Computed values

crystal  space group  case  functional  ρ$_{ph}$(77 K) from Ziman's formula (r2SCAN, with any SOC correction) [μΩ·cm]
Th$_{5}$Sn$_{3}$B  P6$_{3}$/mcm  spin-orbit: if heavy  the Boltzmann equation for a metal (r2SCAN, scaled by Ziman's formula, with PBEsol's spin-orbit correction)  24.26